First-principles data

PET-OMat-S (machine-learned potential) predicts that WIr2Rh (Cmcm) has a conventional cell volume (Z = 4) of 233.3 Å³ and a volume per atom of 14.58 Å³. HSE predicts that CsRb2OCl (I4/mcm) has a conventional cell volume of 662.8 Å³ and a number of formula units Z of 4. r2SCAN+rVV10 predicts that C8H12N8O5 (P-1) has a conventional cell volume of 562.3 Å³, a number of atoms in the cell of 66 and a volume per atom of 8.520 Å³. r²SCAN predicts that MgNi (Fd-3m) has a conventional cell volume of 1417 Å³, a number of formula units Z of 48 and a volume per atom of 14.76 Å³. GFN1-xTB (tight binding) predicts that Ti (titanium) (P6/mmm) has a conventional cell volume (3 atoms) of 54.55 Å³ and a volume per atom of 18.18 Å³. MS2 gives GeCoSi (F-43m) a conventional cell volume of 160.7 Å³ and a number of formula units Z of 4. GGA-PBE gives EuPt2In (Cmc21) a conventional cell volume of 343.2 Å³, a number of formula units Z of 4 and a volume per atom of 21.45 Å³. GGA-PBE gives Mg3Mn3In2 (C2) a conventional cell volume (Z = 4) of 600.0 Å³. PET-OMAD-S+D3(BJ) (machine-learned potential) gives GaB2AsSb2 (Imm2) a conventional cell volume of 223.9 Å³ and a number of formula units Z of 2. HSE gives Sr2Si3O8 (P-1) a conventional cell volume of 983.3 Å³ and a number of formula units Z of 4. GGA-PBEsol gives CaTiF6 (calcium hexafluorotitanate) (Fm-3m) a conventional cell volume (32 atoms) of 558.0 Å³. MACE-MPA-0 (machine-learned potential) predicts that MoIr2 (I41/amd) has a conventional cell volume (24 atoms) of 354.4 Å³. r²SCAN gives Mn9FeZnAl4B10 (Amm2) a conventional cell volume of 479.5 Å³, a number of atoms in the cell of 50 and a volume per atom of 9.590 Å³. r2SCAN+rVV10 predicts that HfTi2O6 (Fddd) has a conventional cell volume of 876.2 Å³ and a number of formula units Z of 8. r²SCAN gives CuAuSe4 (P21/m) a conventional cell volume of 271.2 Å³ and a number of atoms in the cell of 12. GGA-PBE gives rock-salt rubidium hydride a conventional cell volume (8 atoms) of 220.8 Å³ and a volume per atom of 27.60 Å³. r²SCAN predicts that ZrIr3Pt2Al2 (P4/mmm) has a conventional cell volume (Z = 2) of 236.2 Å³. r²SCAN predicts that CdInGaTe4 (P222) has a conventional cell volume of 242.0 Å³ and a number of formula units Z of 1. r²SCAN predicts that Mg2VRh3 (P4/mmm) has a conventional cell volume of 85.80 Å³ and a number of atoms in the cell of 6. r2SCAN+rVV10 predicts that Ca4Bi2Te (Pbam) has a conventional cell volume of 487.2 Å³ and a number of atoms in the cell of 14. GGA-PBEsol gives rock-salt CsBr (Fm-3m) a conventional cell volume of 373.5 Å³ and a number of formula units Z of 4. r2SCAN+U predicts that In3MoO6 (Ia-3) has a conventional cell volume of 1034 Å³ and a number of formula units Z of 8. r²SCAN gives In3As2Sb (P3m1) a conventional cell volume (6 atoms) of 183.0 Å³ and a volume per atom of 30.50 Å³. HSE predicts that RbLiTeF6 (P312) has a conventional cell volume of 163.3 Å³, a number of formula units Z of 1 and a volume per atom of 18.15 Å³. GGA-PBEsol gives CaBe2Ge2-type ThCo2P2 a conventional cell volume of 142.9 Å³ and a number of formula units Z of 2. GGA-PBEsol predicts that NbVMo (P3m1) has a conventional cell volume of 45.70 Å³, a number of formula units Z of 1 and a volume per atom of 15.23 Å³. PET-OMat-S (machine-learned potential) gives Bi2O3 (bismuth oxide) (R-3c) a conventional cell volume (hexagonal axes) of 503.9 Å³ and a number of formula units Z of 6. HSEsol predicts that BaBiScHfS6 (Pc) has a conventional cell volume (Z = 2) of 461.0 Å³. LDA predicts that Ca4ZnAl (P4/mmm) has a conventional cell volume (Z = 1) of 167.7 Å³. PBE+D3(BJ) gives ZrReSe4 (P-6m2) a conventional cell volume (6 atoms) of 131.7 Å³. LAK predicts that Ta (Im-3m) has a conventional cell volume (2 atoms) of 38.02 Å³. r²SCAN gives Bi10As14O35 (P1) a conventional cell volume of 948.7 Å³ and a number of atoms in the cell of 59.